First-principles data

ordered Ba₂Mg₀.₅Zn₀.₅IrO₆ in P2₁/m, No. 11 by DFT-HSE06 => calculated band gap E_g 2.02 eV
Ca1 O6 Y2 Zr1 in R3, No. 146 by DFT-HSE06 => calculated band gap E_g 6.29 eV
Mg2 Nb1 Ni3 Sb3 in Cc, No. 9 by DFT-HSE06 => calculated band gap E_g 0.67 eV
Bi1 In3 S6 in P2₁/m, No. 11 by DFT-HSE06 => calculated band gap E_g 2.33 eV